According to r2SCAN meta-GGA, monoclinic Ca2 F7 Sr1 (Cm, #8) has a depth of the other spin channel's band edge below the valence band maximum of 0.02 eV and an energy separation between the spin-up and spin-down conduction band minima of 6.83 eV.
At the r2SCAN+rVV10 level, tetragonal As1 Ga1 (P4₂/mnm, #136) (temperature: 300 K) shows a frequency below which phonons contribute 50% of κL in 100 nm grains of 74 cm-1 and a frequency below which phonons contribute 90% of κL in 100 nm grains of 162 cm-1.
At the r2SCAN+rVV10 level, orthorhombic Cu2 K2 S1 Se1 (Amm2, #38) shows an electron occupation of the 3p subshell per potassium atom of 6.0, an occupied K 3p band centre relative to the VBM of -14.11 eV, an electron occupation of the 3d subshell per copper atom of 9.7, an occupied Cu 3d band centre relative to the VBM of -2.28 eV, an electron occupation of the 4p subshell per selenium atom of 5.1 and an occupied Se 4p band centre relative to the VBM of -2.56 eV.
At the DFT (PBEsol) level, tetragonal Ge1 Sb1 Zr1 (P4/nmm, #129) (-1% [001] uniaxial strain) shows a lowest optical phonon frequency at Γ (imaginary shown as negative) of 100.6 cm-1.
At the r2SCAN+rVV10 level, P6322 Ni3N(10-11) on Fmmm Rb2P3(111) (remark: this method failed a lab check: work of separation) shows a work of separation of 1.91 J/m^2.
At the HSE06 hybrid DFT level, Te replacing Br (Te(Br)) (5-fold site) in monoclinic Be1 Br3 Cs1 (C2/m, #12) (1/24 substitution) shows an energy of substitution of 2.7 eV.
At the r2SCAN meta-GGA level, monoclinic Cu4 Mn1 Ni3 (C2/m, #12) shows a Ni–Cu nearest-neighbor distance of 2.48 Å and a Mn–Ni nearest-neighbor distance of 2.50 Å.
At the DFT (PBEsol) level, K2HgSnSe4 (I-42m) (at 4 GPa) (remark: without LO-TO splitting) shows a highest Γ-point phonon frequency of 243 cm-1.